DFT results

We ran r2SCAN+rVV10 on Ta5S8 in C2/m and found that its lattice strain on going from bulk to free-standing monolayer is 0.0 %, its bulk interlayer spacing is 12.46 Å and its closest atomic contact between neighboring layers is 3.49 Å.